Computed values

When MgCd3Te4 [Pm-3m] is calculated with PET-OMat-S (machine-learned potential), the unit cell volume (8 atoms) is 227.2 Å³. We ran optB86b-vdW on Ac2CoSi [R3m] and found that its unit cell volume (hexagonal axes, 12 atoms) is 343.9 Å³ and its volume per atom is 28.66 Å³. When SnSi3O8 [P2/m] is calculated with DFT (PBEsol), the unit cell volume is 107.1 Å³ and the number of atoms in the cell is 12. We ran SevenNet-l3i5 (machine-learned potential) on RbCrS2 [R3m] and found that its cell volume (hexagonal axes) is 263.0 Å³ and its number of atoms in the cell is 12. We ran DFT (PBE) on Ti2CoNiSi2 [Pmn2_1] and found that its conventional cell volume (Z = 2) is 157.4 Å³ and its volume per atom is 13.11 Å³. When Ti3AlN [Pm-3m] is calculated with RPBE, the cell volume is 71.96 Å³ and the number of formula units Z is 1. We ran DFT (PBEsol) on CuMnSb [I-4m2] and found that its volume of the unit cell (6 atoms) is 106.8 Å³ and its volume per atom is 17.79 Å³. When SrCu [R-3m] is calculated with DFT (PBEsol), the volume of the unit cell (hexagonal axes) is 359.1 Å³ and the number of atoms in the cell is 12. We ran r2SCAN+U on AgNiFe4F15 [P2_1/m] and found that its cell volume (42 atoms) is 553.1 Å³. We ran r2SCAN meta-GGA on L12 VNi3 [Pm-3m] and found that its unit cell volume (Z = 1) is 43.99 Å³. We ran r2SCAN+rVV10 on RbP15 [P-1] and found that its unit cell volume is 759.4 Å³ and its number of atoms in the cell is 32. We ran r2SCAN meta-GGA on CdO [F-43m] and found that its conventional cell volume (8 atoms) is 132.2 Å³. When HfO2 [P4_2/nmc] is calculated with DFT (PBE), the unit cell volume is 68.02 Å³ and the number of atoms in the cell is 6. When anti-K2NiF4-type Ca4As2O is calculated with r2SCAN meta-GGA, the unit-cell volume (Z = 2) is 318.5 Å³ and the volume per atom is 22.75 Å³. We ran r2SCAN meta-GGA on Cu3AuN [Pm-3m] and found that its volume of the unit cell (5 atoms) is 59.92 Å³. We ran r2SCAN-L on tetragonal CsPb2Br5 and found that its volume of the unit cell (Z = 4) is 1121 Å³.